When Sc₄SiAsSe₂ [#10] is calculated with r2SCAN, the resistivity–mean free path product along the worst axis is 24.8 ×10⁻¹⁶ Ω m².
When Tl₂GeO₃ [#36] is calculated with r2SCAN+rVV10, the Tl rms displacement from equilibrium along a, ⟨u_a²⟩^(1/2), at 298 K is 0.121 Å, the rms displacement of Tl along the b axis at 298 K is 0.143 Å, the 298 K rms displacement ⟨u_c²⟩^(1/2) of thallium atoms is 0.138 Å, the Ge rms displacement from equilibrium along a, ⟨u_a²⟩^(1/2), at 298 K is 0.109 Å, the rms displacement of Ge along the b axis at 298 K is 0.099 Å and the 298 K rms displacement ⟨u_c²⟩^(1/2) of germanium atoms is 0.086 Å.
When a F interstitial in B-tantalum pentoxide is calculated with r2SCAN with HSE06 band edges, the ε(3+/2+) − Ev is 0.92 eV and the Ec − ε(3+/2+) is 3.77 eV.
When Zr₂VMnGe₂ [#115] is calculated with LDA, the lowest zone-center optical phonon frequency (negative if imaginary) is 70.96 cm⁻¹.
When Heusler ScPd₂In is calculated with HSE06, the lowest zone-center optical phonon frequency (negative if imaginary) is 90.34 cm⁻¹.
When N on O's site in BeO [P42/mnm] (in the growth that favours it most) is calculated with r2SCAN with HSE06 band edges, the formation energy in the 0 charge state with the Fermi level at the valence band maximum is 2.42 eV and the formation energy in the -1 charge state with the Fermi level at the valence band maximum is 5.48 eV.
We ran r2SCAN on the Ni₃Si/SiGe(001) contact and found that its interfacial energy σ is 1.04 J/m2.
When TaNb₆Ni₆ [#166] is calculated with r2SCAN, the dNN(Ni–Ni) is 2.41 Å, the distance between the nearest tantalum and nickel atoms is 2.54 Å, the dNN(Nb–Nb) is 2.60 Å and the distance between the nearest niobium and nickel atoms is 2.68 Å.